- Sr3(AsO4)2 [#166], electrons: HSE06 + spin-orbit coupling thermopower at 900 K for a doping level of 1e+18 cm⁻³ -521 μV K⁻¹, thermopower at 900 K for a doping level of 1e+19 cm⁻³ -325 μV K⁻¹, thermopower at 900 K for a doping level of 1e+20 cm⁻³ -146 μV K⁻¹
- CuZn2AlS4 [#121], electrons: r2SCAN + spin-orbit coupling thermopower at 900 K for a doping level of 1e+18 cm⁻³ -450 μV K⁻¹, thermopower at 900 K for a doping level of 1e+19 cm⁻³ -257 μV K⁻¹, thermopower at 900 K for a doping level of 1e+20 cm⁻³ -109 μV K⁻¹
- ZnGe2F6 [#15], electrons: r2SCAN + spin-orbit coupling thermopower at 900 K for a doping level of 1e+18 cm⁻³ -810 μV K⁻¹, thermopower at 900 K for a doping level of 1e+19 cm⁻³ -611 μV K⁻¹, thermopower at 900 K for a doping level of 1e+20 cm⁻³ -412 μV K⁻¹, thermopower at 900 K for a doping level of 1e+21 cm⁻³ -211 μV K⁻¹
- CaCdSn [#189], holes: HSE06 + spin-orbit coupling thermopower at 900 K for a doping level of 1e+18 cm⁻³ -87 μV K⁻¹, thermopower at 900 K for a doping level of 1e+19 cm⁻³ -85 μV K⁻¹, thermopower at 900 K for a doping level of 1e+20 cm⁻³ -62 μV K⁻¹, thermopower at 900 K for a doping level of 1e+21 cm⁻³ 54 μV K⁻¹
- BaTeO3 [#11], holes: HSE06 + spin-orbit coupling thermopower at 900 K for a doping level of 1e+18 cm⁻³ 778 μV K⁻¹, thermopower at 900 K for a doping level of 1e+19 cm⁻³ 579 μV K⁻¹, thermopower at 900 K for a doping level of 1e+20 cm⁻³ 380 μV K⁻¹, thermopower at 900 K for a doping level of 1e+21 cm⁻³ 180 μV K⁻¹
- Dy2CdGe2 [P4/mbm], holes: HSE06 hybrid DFT thermopower at 900 K for a doping level of 1e+18 cm⁻³ 4 μV K⁻¹, thermopower at 900 K for a doping level of 1e+19 cm⁻³ 4 μV K⁻¹, thermopower at 900 K for a doping level of 1e+20 cm⁻³ 4 μV K⁻¹, thermopower at 900 K for a doping level of 1e+21 cm⁻³ 6 μV K⁻¹
- Ag3CuIn4Te8 [#81], electrons: HSE06 + spin-orbit coupling thermopower at 900 K for a doping level of 1e+18 cm⁻³ -332 μV K⁻¹, thermopower at 900 K for a doping level of 1e+19 cm⁻³ -166 μV K⁻¹, thermopower at 900 K for a doping level of 1e+20 cm⁻³ -96 μV K⁻¹
- K2TiHF7 [#11], electrons: HSE06 + spin-orbit coupling (remark: The electrons are so heavy that they may hop rather than move in bands, which the calculation assumes) thermopower at 900 K for a doping level of 1e+18 cm⁻³ -929 μV K⁻¹, thermopower at 900 K for a doping level of 1e+19 cm⁻³ -731 μV K⁻¹, thermopower at 900 K for a doping level of 1e+20 cm⁻³ -532 μV K⁻¹, thermopower at 900 K for a doping level of 1e+21 cm⁻³ -332 μV K⁻¹